Simulation summary

Q: What does DFT-r2SCAN give for Zr$_{3}$Lu$_{4}$O$_{12}$ [P$\bar{1}$]?
A: The density-of-states mass of conduction electrons is 2.2 m₀, the N$_{c}$ at 300 K is 8.4e+19 cm^-3, the energy of the next conduction band above the lowest one is 0.32 eV, the hole effective mass is 6.6 m₀, the density of states effective mass of holes is 12 m₀ and the valence-band effective DOS at 300 K is 1.1e+21 cm^-3.

Task: estimate the r2SCAN+rVV10 result for ZnSb$_{2}$ [P2$_{1}$/c].
Answer: density-of-states mass of conduction electrons 0.23 m₀, N$_{c}$ at 300 K 2.7e+18 cm^-3, energy of the next conduction band above the lowest one 0.00 eV, hole effective mass 0.24 m₀, density of states effective mass of holes 0.80 m₀ and valence-band effective DOS at 300 K 1.8e+19 cm^-3

Q: What does DFT-r2SCAN give for ScFrF$_{4}$ [Cmcm]?
A: The density-of-states mass of conduction electrons is 3.8 m₀, the N$_{c}$ at 300 K is 1.9e+20 cm^-3, the energy of the next conduction band above the lowest one is 0.51 eV, the hole effective mass is 5.7 m₀, the density of states effective mass of holes is 8.2 m₀ and the valence-band effective DOS at 300 K is 5.9e+20 cm^-3.

Task: estimate the r2SCAN+U result for MnFrF$_{3}$ [Pm$\bar{3}$m].
Answer: density-of-states mass of conduction electrons 0.39 m₀, N$_{c}$ at 300 K 6.2e+18 cm^-3, E(next same-spin CB) − E(lowest CB) 1.04 eV, hole effective mass 17 m₀, density of states effective mass of holes 40 m₀ and valence-band effective DOS at 300 K 6.3e+21 cm^-3

Task: estimate the r2SCAN+U result for Mn$_{2}$V$_{3}$WP$_{6}$O$_{24}$ [P1].
Answer: density-of-states mass of conduction electrons 15 m₀, N$_{c}$ at 300 K 1.5e+21 cm^-3, E(next same-spin CB) − E(lowest CB) 0.01 eV, hole effective mass 11 m₀, density of states effective mass of holes 7.3 m₀ and valence-band effective DOS at 300 K 4.9e+20 cm^-3

Q: What does r2SCAN+U give for MoTiCa$_{2}$O$_{6}$ [P$\bar{1}$]?
A: The density-of-states mass of conduction electrons is 5.3 m₀, the N$_{c}$ at 300 K is 3.1e+20 cm^-3, the E(next same-spin CB) − E(lowest CB) is 0.00 eV, the hole effective mass is 4.0 m₀, the density of states effective mass of holes is 4.1 m₀ and the valence-band effective DOS at 300 K is 2.1e+20 cm^-3.

Q: What does DFT-r2SCAN give for ordered Rb$_{0.5}$Na$_{0.5}$F [P4/nmm]?
A: The density-of-states mass of conduction electrons is 0.52 m₀, the N$_{c}$ at 300 K is 9.3e+18 cm^-3, the energy of the next conduction band above the lowest one is 1.78 eV, the hole effective mass is 4.3 m₀, the density of states effective mass of holes is 27 m₀ and the valence-band effective DOS at 300 K is 3.5e+21 cm^-3.

Q: What does r2SCAN+U+rVV10 give for Ag2Mn3Br8 [R-3m]?
A: The density-of-states mass of conduction electrons is 0.30 m₀, the N$_{c}$ at 300 K is 4.1e+18 cm^-3, the E(next same-spin CB) − E(lowest CB) is 0.22 eV, the hole effective mass is 3.0 m₀, the density of states effective mass of holes is 4.7 m₀ and the valence-band effective DOS at 300 K is 2.6e+20 cm^-3.

Q: What does DFT-r2SCAN give for HgRb$_{2}$F$_{6}$ [Fm$\bar{3}$m]?
A: The density-of-states mass of conduction electrons is 3.9 m₀, the N$_{c}$ at 300 K is 1.9e+20 cm^-3, the E(next same-spin CB) − E(lowest CB) is 0.13 eV, the hole effective mass is 7.1 m₀, the density of states effective mass of holes is 7.7 m₀ and the valence-band effective DOS at 300 K is 5.3e+20 cm^-3.

Q: What does r2SCAN+U give for SnCrSbO$_{6}$ [P$\bar{3}$1c]?
A: The density-of-states mass of conduction electrons is 0.32 m₀, the N$_{c}$ at 300 K is 4.6e+18 cm^-3, the E(next same-spin CB) − E(lowest CB) is 1.46 eV, the hole effective mass is 4.1 m₀, the density of states effective mass of holes is 5.2 m₀ and the valence-band effective DOS at 300 K is 3e+20 cm^-3.

Q: What does r2SCAN+rVV10 give for C$_{6}$H$_{10}$N$_{4}$ [P2$_{1}$/c]?
A: The density-of-states mass of conduction electrons is 4.0 m₀, the N$_{c}$ at 300 K is 2e+20 cm^-3, the energy of the next conduction band above the lowest one is 0.00 eV, the hole effective mass is 5.0 m₀, the density of states effective mass of holes is 8.7 m₀ and the valence-band effective DOS at 300 K is 6.4e+20 cm^-3.

Task: estimate the DFT-r2SCAN result for Sr$_{2}$Na$_{3}$SbO$_{6}$ [C2/m].
Answer: density-of-states mass of conduction electrons 0.41 m₀, N$_{c}$ at 300 K 6.5e+18 cm^-3, energy of the next conduction band above the lowest one 3.66 eV, hole effective mass 4.1 m₀, density of states effective mass of holes 7.8 m₀ and valence-band effective DOS at 300 K 5.5e+20 cm^-3

Task: estimate the r2SCAN+rVV10 result for BiLi$_{2}$CsI$_{6}$ [R$\bar{3}$].
Answer: density-of-states mass of conduction electrons 4.2 m₀, N$_{c}$ at 300 K 2.2e+20 cm^-3, energy of the next conduction band above the lowest one 0.01 eV, hole effective mass 2.3 m₀, density of states effective mass of holes 7.9 m₀ and valence-band effective DOS at 300 K 5.6e+20 cm^-3

Task: estimate the DFT-r2SCAN result for Cu$_{2}$Mg$_{2}$Sr$_{3}$As$_{4}$ [P$\bar{3}$m1].
Answer: density-of-states mass of conduction electrons 1.5 m₀, N$_{c}$ at 300 K 4.4e+19 cm^-3, energy of the next conduction band above the lowest one 0.05 eV, hole effective mass 0.31 m₀, density of states effective mass of holes 0.85 m₀ and valence-band effective DOS at 300 K 2e+19 cm^-3

Task: estimate the r2SCAN+rVV10 result for Al$_{4}$BaSe$_{7}$ [Pmn2$_{1}$].
Answer: density-of-states mass of conduction electrons 0.63 m₀, N$_{c}$ at 300 K 1.2e+19 cm^-3, energy of the next conduction band above the lowest one 0.41 eV, hole effective mass 1.6 m₀, density of states effective mass of holes 3.0 m₀ and valence-band effective DOS at 300 K 1.3e+20 cm^-3

Q: What does r2SCAN+U give for Cr$_{2}$CeRbO$_{8}$ [C2/m]?
A: The density-of-states mass of conduction electrons is 1.5 m₀, the N$_{c}$ at 300 K is 4.4e+19 cm^-3, the E(next same-spin CB) − E(lowest CB) is 0.08 eV, the energy separation to the opposite-spin conduction band minimum is 0.16 eV, the hole effective mass is 7.4 m₀ and the density of states effective mass of holes is 8.8 m₀.